Q: What does r²SCAN give for Cd4Al6O12Te (I-43m)?
A: The dE_g/dT at 300 K is -1.01 meV/K, the zero-point renormalization of the band gap is -494 meV, the total bandgap shift (zero-point + thermal) at 300 K is -686 meV, the ΔEg (0 K → 300 K) is -192 meV and the orientationally averaged clamped-ion permittivity is 3.30.

Q: What does r²SCAN+rVV10 give for Fd-3m Ti2C(100) on Pnma Sb2Se3(100)?
A: The d_min (film–substrate) is 2.30 Å and the interface dipole barrier is -0.76 eV.

Task: estimate the r²SCAN result for Ra3In2O6 (I4/mmm).
Answer: energy separation between the two highest valence bands 0.00 eV

Task: estimate the r²SCAN+rVV10 result for the TiN(100)/hexagonal C(0001) interface.
Answer: work of interfacial separation 0.576 J/m^2, d_min (film–substrate) 3.28 Å and Φ(film) − Φ(substrate) -1.49 eV

Task: estimate the r²SCAN+U and HSE06 result for CuMnTe4O10 (P4_2/nbc).
Answer: high-frequency relative permittivity 3.96, ionic contribution to the dielectric constant 9.93, index of refraction 1.99, Δn 0.259, reflectivity below the band gap 0.110 and electronic polarizability 29.2 Å³ per formula unit

Q: What does r²SCAN give for the 121Sb Mössbauer spectrum of Ca2Au15Sb2 (R-3m)?
A: The Sb Mössbauer isomer shift with respect to InSb is -2.73 mm/s, the quadrupole coupling eQV_zz at the Sb site is 0.80 mm/s, the electric field gradient Vzz at Sb is -1.84 ×10²¹ V/m² and the EFG asymmetry (Sb) is 0.00.

Task: estimate the r²SCAN result for LuMn2Sn2 (I4/mmm) (on the lattice of LuMn2Ge2).
Answer: average nearest-neighbor distance ⟨dNN⟩ 2.607 Å and Sn-site bond length averaged over the 5 nearest neighbours 2.493 Å

Task: estimate the r²SCAN with HSE06 band edges result for a H interstitial (H_i) in Ag3BiCd2O6 (C2/m) (in equilibrium with the phases into which the crystal would decompose) (remark: further charges may be stable).
Answer: formation energy in the +1 charge state with the Fermi level at the valence band maximum -0.04 eV